Calculated properties

Crystal  Symmetry  System  Theory  Remark  Result  experimental value
Ag2BaGeSeS3  P1  -  HSE06  -  electronic part of the relative permittivity (εel) 5.88; refr. index 2.42; birefringence magnitude 0.188; reflectance in the transparent region below the gap 0.173; electronic part of the polarisability (αel) 28.4 Å³ per formula unit  -
BeHgTe2  I-42d  bands: hse06, direction: fastest, kelvin: 300, field: 100, length: 50, height: 0.078  ensemble Monte Carlo (on r²SCAN's valleys corrected by HSE06, with an input set by hand)  with an input chosen by hand  maximum of the electron velocity–field curve 0.76 10⁷ cm/s; electric field to reach 90% of the maximum electron drift velocity 66 kV/cm; (v_peak − vd(2E_peak))/v_peak for electrons 8 %; drift velocity of electrons in an electric field of 100 kV/cm 0.75 10⁷ cm/s; mean electron energy ⟨E⟩ (F = 100 kV/cm) 0.221 eV; average electron velocity over the first 50 nm at 100 kV/cm 0.93 10⁷ cm/s  -
Zr(10-10)/4H SiC(11-20) interface  -  -  r²SCAN+rVV10  -  minimum atom–atom distance between film and substrate 2.16 Å; dipole-induced potential shift at the interface -0.85 eV  -
GaPd6Ba2As  R-3m  -  PET-OMat-S (machine-learned potential)  -  VRH shear modulus G 20.31 GPa; VRH-averaged elastic modulus E 56.02 GPa; C11 120.0 GPa; C12 65.15 GPa; C13 59.12 GPa; C33 96.03 GPa  -
NiPd5  P4/mmm  (1 0 1)-oriented surface, film thickness 7.9 Å  PBEsol+DMFT  -  largest long-lived d-shell local moment in the paramagnetic state 0.882 μ_B; maximum short-time (τ = 0) d-shell moment 1.065 μ_B  -
GaCo2Sc4Ge  P4/mmm  -  r2SCAN  -  modulus of elasticity in shear 57 GPa; Young's modulus E 143 GPa  -
Cu5Pt5Y2  Pmmm  -  r2SCAN  -  ε1 at 633 nm -4.0; imaginary part of the relative permittivity at 633 nm 26  -
BiIn2Pt8  P4/mmm  -  r2SCAN  -  imaginary dielectric function ε2 (interband only) at 0.5 eV 28; imaginary dielectric function ε2 (interband only) at 0.75 eV 37; imaginary dielectric function ε2 (interband only) at 1 eV 65; imaginary dielectric function ε2 (interband only) at 1.25 eV 65; imaginary dielectric function ε2 (interband only) at 1.5 eV 45; imaginary dielectric function ε2 (interband only) at 2 eV 33  -
Al2RbBr8  C2/m  -  r²SCAN+rVV10  -  imaginary dielectric function ε2 (interband only) at 0.5 eV 1.2; imaginary dielectric function ε2 (interband only) at 0.75 eV 0.58; imaginary dielectric function ε2 (interband only) at 1 eV 0.40; imaginary dielectric function ε2 (interband only) at 1.25 eV 0.34; imaginary dielectric function ε2 (interband only) at 1.5 eV 0.21; imaginary dielectric function ε2 (interband only) at 2 eV 0.03  -
BaYZn4  C2/m  -  HSE06  -  electronic density of states near the Fermi level (within about 0.4 eV) 0.577 states/eV per atom  -
SrZnF5  C2/c  -  r²SCAN shifted to the HSE06 gap  -  lowest photon energy with direct absorption coefficient α_dir ≥ 10 μm⁻¹ 1.60 eV; η_max of an ideal 0.5 μm thick solar cell (direct transitions only) 27.5 %  -
GaAlPt2NiTi  Pmm2  superlattice period 2 + 2  r2SCAN  -  calculated electronic band gap 0.0 eV  -
C40 titanium disilicide  -  (0001)-oriented surface, film thickness 10.9 Å  PBEsol  -  work function φ 3.8 eV  TiSi2 (Fddd): work function = 3.95 eV
Zn2Mg4Ca  Cmmm  -  r2SCAN  -  volume-specific absorption cross-section σ_abs/V of a small sphere in H₂O (400–700 nm) 13 μm²/μm³; volume-specific absorption cross-section σ_abs/V of a small sphere in H₂O (700–1350 nm) 2.5 μm²/μm³  -
TaVIr6Al4  I4/mmm  -1.2% uniaxial strain along [001]  rMS-RPBEl  -  volume 14 Å3/atom  -
L10 CuNi  -  -  r2SCAN  -  μ0M 0.20 T; P(EF) -57 %  -
Co2ZrHf  P4/mmm  -  r2SCAN  -  ⟨ε2^inter⟩ (800–2500 nm) 17  -
rutile TiO2  P42/mnm  Ti vacancy  r2SCAN  sensitive to the host's soft mode  metastable (-/2-) double acceptor level above the valence band 0.56 eV; metastable (2-/3-) triple acceptor level above the valence band 0.38 eV; metastable (3-/4-) transition level above the valence band -0.36 eV  -
VFe2Pt2  C2/m  +2% uniaxial strain along [010], other dimensions held  PBEsol+DMFT  -  largest long-lived d-shell local moment in the paramagnetic state 1.851 μ_B; maximum short-time (τ = 0) d-shell moment 2.427 μ_B; QP mass enhancement 3.273  -
Zn3CdSe4  P-43m  lithium replacing zinc  HSE06  further charges may be stable  (0/-) acceptor level above the valence band 0.11 eV; (0/-) acceptor level below the conduction band 1.99 eV  -
double perovskite barium indium niobate  -  (1 0 0)-oriented surface  r2SCAN  -  surface energy 1.1 J m⁻²  -
TlNiIO6  P312  -  HSE06  -  calculated direct band gap 0.87 eV  -
Nb2Se  P4/nmm  -  r²SCAN+rVV10  -  B0 83 GPa  -
hexagonal Mn3Ge  -  -  r2SCAN  -  μ0M 0.56 T; P(EF) -27 %  Mn3Ge (D0_22, I4/mmm): saturation magnetisation = 0.09 T (298 K)